Computed values

Q: What does r2SCAN with HSE06 band edges give for substitutional Cl on the O site (ClO) in Al2Sr2O5 (space group Ima2, no. 46) (8c site at fractional coordinates (0.14, 0.05, 0.49), growth optimized for forming this defect)?
A: The formation energy (E_F = E_g/2) is 1.95 eV.

Task: estimate the r2SCAN+rVV10 result for BiZnBa2P (space group P2_1/m, no. 11) (T/K = 300).
Answer: intragrain lattice thermal conductivity along a for a grain size of 100 nm 0.69 W/m-K, lattice thermal conductivity κ_L of an individual 100 nm crystallite along the b axis 1.9 W/m-K and phonon thermal conductivity in the c direction inside one 100 nm grain 0.74 W/m-K

Q: What does r2SCAN give for PuKN2 (space group R-3m, no. 166)?
A: The electric field gradient V_zz at K is -4.80 ×10²¹ V/m², the potassium electric field gradient (EFG) asymmetry parameter is 0.00, the magnitude of C_Q(K) is 7.01 MHz, the highest zero-field quadrupole resonance frequency of the K nuclei is 3.50 MHz, the electric field gradient V_zz at N is 0.68 ×10²¹ V/m² and the nitrogen electric field gradient (EFG) asymmetry parameter is 0.00.

Q: What does r2SCAN give for Fe5Ni2 (space group I4/mmm)?
A: The worst-axis ρ_0λ is 14.5 ×10⁻¹⁶ Ω m² and the charge-current spin polarization P_j is 72 %.

Task: estimate the r2SCAN result for InAuNb (space group P6_3/mmc, no. 194).
Answer: formation enthalpy -0.05 eV atom⁻¹

Task: estimate the LDA result for ZnCu2IrSc4 (space group R-3m, no. 166).
Answer: DOS within ~0.2 eV of E_F 0.696 states/eV per atom

Q: What does TM give for CrFBr2 (space group Immm, no. 71) (constrained to the CrFCl2 lattice)?
A: The magnetic moment per atom is 0.75 μB per atom.

Task: estimate the r2SCAN result for Pd2Eu5 (space group C2/c, no. 15).
Answer: worst-axis ρ_0λ 51.4 ×10⁻¹⁶ Ω m² and charge-current spin polarization P_j -29 %

Task: estimate the HSE06 + spin-orbit coupling result for conduction-band electrons in calcium gallogermanate (space group C2, no. 5).
Answer: Seebeck coefficient (1e+18 cm⁻³ doping, 300 K) -371 μV K⁻¹, Seebeck coefficient (1e+19 cm⁻³ doping, 300 K) -183 μV K⁻¹ and Seebeck coefficient (1e+20 cm⁻³ doping, 300 K) -54 μV K⁻¹

Q: What does r2SCAN+rVV10 give for a random alloy of Cd0.938V0.062S (space group P63mc)?
A: The average volume per atom is 24.8 Å^3/atom.

Task: estimate the r2SCAN+rVV10 result for Zr4GaSe8 (space group R-3m, no. 166).
Answer: Ga 4s partial density of states at the Fermi level per eV per Ga atom 0.097, Ga 4p partial density of states at the Fermi level per eV per Ga atom 0.014, Zr 4d partial density of states at the Fermi level per eV per Zr atom 0.80 and Se 4p partial density of states at the Fermi level per eV per Se atom 0.096

Task: estimate the r2SCAN + spin-orbit coupling result for NiAs-type magnesium selenide.
Answer: r²SCAN bandgap including SOC 3.00 eV
When MgSe (zincblende, F-43m) is measured, the band gap is 4.0 eV.

Task: estimate the MS1 result for PdCs2H6 (space group Fm-3m, no. 225).
Answer: average volume per atom 20.7 Å^3/atom

Q: What does r2SCAN give for Zr3Ti (space group P63/mmc) (remark: metallic, and in good metals electrons carry most of the heat)?
A: The Pugh's ratio B/G is 2.31, the longitudinal acoustic velocity is 5.05 km/s, the transverse acoustic velocity is 2.65 km/s, the Debye velocity is 2.96 km/s, the Θ_D is 315 K and the minimum lattice contribution to the thermal conductivity is 0.73 W/m-K.

Q: What does HSE06 give for Sb on Si's site next to a vacancy of Ge in zinc-blende SiGe (space group F-43m) (an ordered alloy) (remark: Sb_Si–v_Ge(-2) can rearrange into a lower defect; Sb_Si–v_Ge can rearrange into a lower defect; v_Ge(-3) can rearrange into a lower defect)?
A: The binding energy (positive if bound) for Fermi level at the conduction band minimum is 1.92 eV.

Task: estimate the r2SCAN result for SnZn2GeN4 (space group I-4, no. 82) (T/K = 300).
Answer: frequency at 50% cumulative lattice thermal conductivity for 100 nm grains 98 cm^-1 and frequency at 90% cumulative lattice thermal conductivity for 100 nm grains 191 cm^-1

Task: estimate the r2SCAN+rVV10 shifted to the HSE06 gap result for Pr(ClO3)3·2H2O (space group P212121).
Answer: refractive index n_a at 589 nm 1.76, refractive index for 589 nm light polarised parallel to the b-axis 1.68 and refractive index along the c axis at 589 nm 1.66

Q: What does dielectric-dependent PBE0 give for Si covered by a-Hf0.9Si0.1O1.45N0.36 (remark: a learned potential made the glass; this method failed its lab check)?
A: The calculated dielectric film band gap (E_g) is 4.941 eV.

Q: What does HSE06+D3(BJ) give for HfAl2N2 (space group R-3m, no. 166) (constrained to the Sc2HfN2 lattice) (remark: without LO-TO splitting)?
A: The highest phonon wavenumber at q = 0 (without LO–TO splitting) is 384 cm^-1.

Task: estimate the r2SCAN+U result for V2P3O12 (space group P-1, no. 2).
Answer: average net Bader charge per V atom 2.44 e, average net Bader charge per P atom 3.91 e and average net Bader charge per O atom -1.38 e

Task: estimate the r2SCAN result for a neutral Al-on-Ru antisite defect (AlRu) (8-fold site) in Al4CuRu3 (space group Pmmm, no. 47) (32-atom host supercell).
Answer: DOS within ~0.4 eV of E_F 0.296 states/eV per atom

Q: What does r2SCAN+rVV10 give for Ta2O5-TiO2-La2O3 glass (molar ratio 38.5:46.2:15.4) (remark: a learned potential made the glass)?
A: The clamped-ion relative permittivity is 4.63 and the zero-frequency dielectric constant is 25.2.

Q: What does rVV10 give for thallium monofluoride (space group P4/nmm, no. 129) (P = 2 GPa)?
A: The lowest zone-center optical phonon frequency (negative if imaginary) is 42.20 cm^-1.

Task: estimate the r2SCAN+rVV10 result for P63mc AlN(10-10) on Pnma YAlO3(110).
Answer: work of separation W_sep 2.55 J/m2, minimum interfacial distance 1.79 Å and dipole-induced potential shift at the interface 0.376 eV

Task: estimate the r2SCAN result for TlBa2O7H7 (space group C2/c, no. 15).
Answer: ε_∞ 3.04, phonon contribution to the static permittivity 8.70, optical index n 1.74, linear birefringence 0.035, below-bandgap Fresnel reflectance 0.073 and electronic polarizability 19.6 Å³ per formula unit

Task: estimate the PBEsol result for SbAsO4 (space group I4_1/a, no. 88) (remark: doubtful: the cell is unstable against strain in DFT).
Answer: C11 197.2 GPa, C12 167.2 GPa, C13 96.72 GPa and C33 181.3 GPa

Q: What does optB88-vdW give for Ru2MoMg (space group P4/mmm, no. 123) (remark: doubtful: it includes the strain energy of another functional's geometry)?
A: The formation enthalpy is -0.08 eV atom⁻¹.

Q: What does r2SCAN give for Bi2SbSe5 (space group C2/m, no. 12)?
A: The D_calc is 6.07 g/cm3, the E_compound − E_competing phases is 13 meV per atom and the energy of cohesion is 2.81 eV atom⁻¹.

Task: estimate the r2SCAN+rVV10 result for C6H12ClCuNO5 (space group Cc, no. 9).
Answer: energy above the ground-state hull 194 meV per atom, energy of cohesion 4.34 eV atom⁻¹ and D_calc 2.09 g/cm3

Task: estimate the r2SCAN result for IrRhTi4 (space group C2/m, no. 12).
Answer: calculated E_g (with SOC) 0.00 eV

Q: What does r2SCAN give for Al3Ni6V (space group P2_1/m, no. 11)?
A: The average Bader volume of V is 9.9 Å³, the average Bader volume of Ni is 14.7 Å³ and the average Bader volume of Al is 5.5 Å³.

Task: estimate the phonons alone in PBEsol, with the spins held in order, at 300 K result for FeCoNiCu (space group Pmmm).
Answer: ρ_ph(300 K) 2.95 uOhm cm and mean free path of conduction electrons at 300 K limited by lattice vibrations alone 48.3 nm